Calculated properties

ThZn₃Ga (space group I4mm, No. 107) was studied in DFT (r2SCAN), where its DOS(EF) (with SOC) equals 0.30 per eV per atom.
Within r2SCAN+rVV10, BaSrIrSi (space group R3m) is found to have a DOS(EF) (with SOC) of 0.74 per eV per atom.
Within DFT (r2SCAN), Pt2CuSi4 (space group Cc) is found to have a DOS(EF) (with SOC) of 0.22 per eV per atom and an atomization energy per atom with SOC of 4.99 eV atom⁻¹.
Zr₅Au₃B (space group P6₃/mcm, No. 193) was studied in DFT (r2SCAN), where its DOS(EF) (with SOC) equals 0.73 per eV per atom.
ZrRu₄Sn₃ (space group I4/mmm, No. 139) was studied in DFT (r2SCAN), where its DOS(EF) (with SOC) equals 0.22 per eV per atom.
Within r2SCAN+rVV10, AgSn3Se4 (space group I4/mmm) is found to have a DOS(EF) (with SOC) of 0.35 per eV per atom.
Within DFT (r2SCAN), TaFeRh₂ (space group P4/mmm, No. 123) is found to have a DOS(EF) (with SOC) of 0.42 per eV per atom and an atomization energy per atom with SOC of 6.12 eV atom⁻¹.
Within DFT (r2SCAN), CaLaIrZn (space group Amm2, No. 38) is found to have a DOS(EF) (with SOC) of 0.64 per eV per atom and an atomization energy per atom with SOC of 3.97 eV atom⁻¹.
SrPt₃P (space group Cmcm, No. 63) was studied in DFT (r2SCAN), where its DOS(EF) (with SOC) equals 0.45 per eV per atom.
InTaS2 (space group P63/mmc) was studied in r2SCAN+rVV10, where its DOS(EF) (with SOC) equals 0.37 per eV per atom.
Within DFT (r2SCAN), Mg₄GaSn (space group P4/mmm, No. 123) is found to have a DOS(EF) (with SOC) of 0.36 per eV per atom.
C15 YPt₂ was studied in DFT (r2SCAN), where its DOS(EF) (with SOC) equals 0.37 per eV per atom and its atomization energy per atom with SOC equals 5.95 eV atom⁻¹.